As3GdMn3Na3O15 [P63/m] | r²SCAN+U | d_NN(As–O) 1.66 Å | d_NN(Mn–O) 1.89 Å | d_NN(Na–O) 2.28 Å | d_NN(Gd–O) 2.49 Å
osmium ruthenium iron phosphide (OsRuFe2P8) [C2/m] | PBEsol | transverse acoustic velocity v_T in polycrystalline form 4.854 km s⁻¹ | Debye characteristic temperature from elastic data 671.0 K
Ti3Nb2Rh2 intermetallic [I4/mmm] | r2SCAN | unscreened Drude plasma energy 4.10 eV | lowest unscreened intraband plasma energy over electric-field directions 2.28 eV | energy of the lowest plasmon mode 11.17 eV | plasmonic FOM (−Re ε/Im ε) at 633 nm 0.54 | fraction of incident sunlight absorbed by an opaque specimen 35 % | visible light transmittance of a 10 nm film 23 %
cadmium scandium zirconium oxide (CdSc2ZrO) [P4/mmm] | HSE06 | minimum optical phonon frequency ω_min at the Γ point (imaginary modes negative) 132.5 cm-1
C20H12CuN2O4 [P21/c] | r²SCAN+rVV10 shifted to the HSE06 gap | refractive index extrapolated to infinite wavelength 1.76 | optical permittivity ε_opt 3.10 | RI at 589 nm 1.81 | zero-frequency electronic birefringence Δn(0) 0.288 | optical birefringence at 589 nm 0.316 | Abbe number 21
Pd2AuZn3 [P4/mmm], +1.5% biaxial strain in the (001) plane, other dimensions held | HSE06 (remark: without LO-TO splitting) | highest optical phonon frequency at Γ 183 cm-1
lanthanum platinum silicide (LaPtSi) [I41md] | r2SCAN | stiffness coefficient c11 163 GPa | stiffness coefficient c12 77.7 GPa | stiffness coefficient c13 90.7 GPa | stiffness coefficient c33 196 GPa | stiffness coefficient c44 34.6 GPa | stiffness coefficient c66 40.9 GPa
yttrium zinc aluminum silicide (Y3ZnAl3Si2) [P-62m] | r²SCAN+SOC | enthalpy of formation -0.7 eV atom⁻¹
Y2Au2In intermetallic [Cmmm] | optPBE-vdW | minimum optical phonon frequency ω_min at the Γ point (imaginary modes negative) 56.42 cm-1
cesium magnesium gallium bromide (CsMgGaBr4) [P21/m] | HSE06 | computed smallest direct gap 3.91 eV | computed SOC-corrected band gap 3.89 eV
SrPd3Al5 intermetallic [Cmcm] | r2SCAN | d_NN(Pd–Al) 2.47 Å | d_NN(Sr–Pd) 3.44 Å
strontium mercury nickel fluoride (SrHgNiF6) [P-31c] | r²SCAN+U | mercury 5d occupation number per atom 9.9 | band center ε_5d − E_VBM of occupied Hg states -3.92 eV | nickel 3d occupation number per atom 8.1 | band center ε_3d − E_VBM of occupied Ni states -1.36 eV | fluorine 2p occupation number per atom 5.7 | band center ε_2p − E_VBM of occupied F states -2.59 eV
Ba3PtS2 [Immm], (103) surface, ending in Ba3PtS2 over Ba3PtS2 | r²SCAN+rVV10 | outward displacement of the outermost Ba atoms relative to the slab centre -0.06 Å | outward displacement of the outermost S atoms relative to the slab centre -0.05 Å | outward displacement of the outermost Pt atoms relative to the slab centre -0.05 Å
Cl2GeH2 [C2/m] | HSE06 (remark: doubtful) | hole conductivity effective mass (directional harmonic mean) 3.319 m_0
AuSe3 [P2/c] | optB86b-vdW | ρ 7.59 g/cm3 | energy relative to competing phases 1 meV atom⁻¹ | DOS at the Fermi level 0.07 per eV per atom
ordered InAs0.4Sb0.6 [R3m], biaxially strained by +1.5% in the (11-20) plane, cell otherwise fixed | PET-OMAD-S (machine-learned potential) | energy relative to the unstrained structure 4.734 meV atom⁻¹ | average in-plane stress (σ_xx + σ_yy)/2 (tensile > 0) 1.514 GPa
AsBaCa2Sb [P4mm] | r²SCAN+rVV10 | convex hull distance ΔE_hull 120 meV atom⁻¹ | cohesive energy 3.73 eV atom⁻¹ | ρ 3.49 g/cm3 | energy of formation including the spin-orbit interaction -1.228 eV atom⁻¹
LaAu2AlGe [P4/nmm] | r2SCAN | atomic volume 21 Å³/atom
Eu2Pt2In [C2/c] | r2SCAN | stiffness coefficient c44 26.6 GPa | stiffness coefficient c55 33.5 GPa | stiffness coefficient c66 31.1 GPa | stiffness coefficient c15 -9.9 GPa | stiffness coefficient c25 1.2 GPa | stiffness coefficient c35 -5.1 GPa
gallium arsenide (GaAs), Mg–H defect pair (Mg(Ga)–H(i)) | HSE06 | association energy (positive = bound) for (Mg(Ga)-H(i))^0 formed from Mg(Ga)^- + H(i)^+ 0.62 eV | association energy (positive = bound) for (Mg(Ga)-H(i))^2- formed from Mg(Ga)^- + H(i)^- -0.15 eV
KCl3 [R-3m] | PBEsol (remark: doubtful) | lattice constant a 5.049 Å
indium tin chloride (InSnCl3) [R3c] | r²SCAN+rVV10 | conduction-band effective mass parallel to the ab plane 0.89 m_0 | effective mass of electrons along the crystallographic c axis 0.97 m_0
WMo2Se6 [P-6m2] | r²SCAN shifted to the HSE06 gap with spin–orbit coupling | refractive index extrapolated to infinite wavelength 3.48 | optical permittivity ε_opt 12.1 | RI at 589 nm 4.23 | zero-frequency electronic birefringence Δn(0) 0.763 | optical birefringence at 589 nm 1.406 | direct absorption edge (α = 1 μm⁻¹) 1.70 eV
La2Au5Zn5 intermetallic [Pmmm] | r2SCAN | electronic density of states at the Fermi level N(E_F) 0.54 per eV per atom